Formula & Symmetry & Method & Result \\
\hline
K$_{3}$Ca$_{2}$IrO$_{6}$ & #12 & r2SCAN shifted to the HSE06 gap & refractive index for 589 nm light polarised parallel to the b-axis 1.01; RI at 589 nm (along a) 1.58; refractive index n for 589 nm light polarised normal to (001) 2.14 \\
orthorhombic FeB(110)/orthorhombic Ba$_{3}$P$_{4}$(110) stack & - & r2SCAN+rVV10 & minimum distance across the interface d$_{min}$ 1.89 Å; interfacial dipole shift 2.58 eV \\
Mg3Ir2Cu & Cmmm & r2SCAN+rVV10 & formation energy -0.25 eV/atom \\
Mn$_{3}$Ni$_{4}$Al & #139 & r2SCAN & Mn 3d partial density of states at the Fermi level per eV per Mn atom 0.20; Ni 3d partial density of states at the Fermi level per eV per Ni atom 0.43; Al 3p partial density of states at the Fermi level per eV per Al atom 0.33 \\